Calculated properties

r²SCAN predicts that LaSiBO$_{5}$ stillwellite (P3$_{1}$, no. 144) has a unit cell volume (24 atoms) of 277.0 Å³ and a volume per atom of 11.54 Å³.

r²SCAN predicts that Ti$_{2}$BC (Amm2, no. 38) has a unit cell volume (Z = 2) of 78.57 Å³ and a volume per atom of 9.822 Å³.

r²SCAN gives In$_{2}$ScBN$_{4}$ (P3m1, no. 156) a unit cell volume (8 atoms) of 105.1 Å³.

rev-vdW-DF2 gives CdI2-type PtSe$_{2}$ a unit cell volume of 63.63 Å³ and a number of atoms in the cell of 3.

r²SCAN predicts that Ga$_{2}$AgHf$_{3}$ (P4/mmm, no. 123) has a unit cell volume of 110.2 Å³, a number of atoms in the cell of 6 and a volume per atom of 18.37 Å³.

GGA-PBEsol predicts that ZrFe$_{2}$PbO$_{6}$ (R32, no. 155) (remark: doubtful) has a unit cell volume (hexagonal axes) of 322.9 Å³ and a number of formula units Z of 3.

PW91 predicts that K2TaNbO6 (R3m) has a unit cell volume (hexagonal axes) of 394.0 Å³ and a number of formula units Z of 3.

GGA-PBEsol predicts that ZnYBC (P4/nmm, no. 129) has a unit cell volume (8 atoms) of 102.8 Å³.

MACE-MPA-0 (machine-learned potential) gives SnHf$_{3}$Zn$_{4}$O$_{12}$ (P$\bar{1}$, no. 2) a unit cell volume (Z = 1) of 230.5 Å³.

GFN1-xTB (tight binding) gives CSi$_{4}$ (I4$_{1}$/amd, no. 141) a unit cell volume (Z = 4) of 342.4 Å³.

GGA-PBEsol predicts that Hg$_{4}$CdS$_{4}$Se (R3m, no. 160) has a unit cell volume (hexagonal axes) of 776.8 Å³ and a number of formula units Z of 3.

GGA-PBEsol gives Li2ZnGeTe4 (I-4) a unit cell volume of 466.2 Å³, a number of atoms in the cell of 16 and a volume per atom of 29.14 Å³.

r²SCAN gives Sn$_{8}$Se$_{5}$STe$_{2}$ (F222, no. 22) a unit cell volume of 1806 Å³ and a number of formula units Z of 4.

PET-OMat-S (machine-learned potential) predicts that hexagonal FeSe (P6$_{3}$/mmc, no. 194) has a unit cell volume of 66.81 Å³, a number of formula units Z of 2 and a volume per atom of 16.70 Å³.

r²SCAN gives Gd$_{3}$S$_{2}$F$_{4}$ (I4/mmm, no. 139) a unit cell volume of 296.4 Å³ and a number of atoms in the cell of 18.

AM05 predicts that Al$_{2}$CuRu$_{3}$ (P3m1, no. 156) has a unit cell volume (Z = 1) of 81.09 Å³.

GGA-PBEsol gives AlLa$_{4}$SbS$_{2}$ (P2/m, no. 10) a unit cell volume (Z = 1) of 226.7 Å³.

r²SCAN+U gives KNiTc2O8 (C2/m) a unit cell volume of 383.3 Å³, a number of formula units Z of 2 and a volume per atom of 15.97 Å³.

GGA-PBEsol predicts that La$_{4}$Ba$_{3}$O$_{9}$ (R3, no. 146) has a unit cell volume (hexagonal axes) of 923.9 Å³ and a number of atoms in the cell of 48.

r²SCAN+rVV10 predicts that InCsI2 (#38) has a unit cell volume of 336.9 Å³ and a number of atoms in the cell of 8.

r²SCAN+rVV10 predicts that Ag$_{3}$Co(NH$_{3}$)$_{2}$(CN)$_{6}$ (C2/c, no. 15) has a unit cell volume (96 atoms) of 1329 Å³ and a volume per atom of 13.84 Å³.

GGA-PBEsol gives MoWIrNi (Fmmm) a unit cell volume (32 atoms) of 442.1 Å³.

PET-OMat-S (machine-learned potential) predicts that RuNi3GeSi3 (Pm) has a unit cell volume (8 atoms) of 103.2 Å³.

r²SCAN+rVV10 gives Cs3Rb2AgP2 (P63/mmc) a unit cell volume (16 atoms) of 613.1 Å³ and a volume per atom of 38.32 Å³.